DFT results

## Ba2SnBi2 (space group C2/m)
PET-OMat-S+D3(BJ) (machine-learned potential) results
elastic Debye temperature: 115.8 K

## intermetallic PtCu2Al (space group I-4m2)
r²SCAN results
elastic Debye temperature: 317.9 K

## Ag4Sb (space group C2/m)
r²SCAN results
elastic Debye temperature: 177.1 K

## Ag2SbS3 (space group Imm2)
HSE results
remark: doubtful: it relaxed to a cell whose proportions differ from the given one's by over 8%
elastic Debye temperature: 201.1 K

## CsRbThBaS4 (space group P2/m)
GGA-PBEsol results
elastic Debye temperature: 217.5 K

## K2CoF2Br2 (space group C2/m)
GGA-PBEsol results
elastic Debye temperature: 217.5 K

## WOs2Ga (space group P4/mmm)
r²SCAN results
elastic Debye temperature: 357.1 K

## intermetallic Ta2Au (space group C2/m)
GGA-PBEsol results
elastic Debye temperature: 248.1 K

## intermetallic TaRh (space group Pmma)
r²SCAN results
elastic Debye temperature: 295.6 K

## W2B3 (tungsten boride) (space group Imm2)
GGA-PBEsol results
elastic Debye temperature: 644.6 K

## In4Ga2N3As3 (space group P3m1)
GGA-PBEsol results
elastic Debye temperature: 260.1 K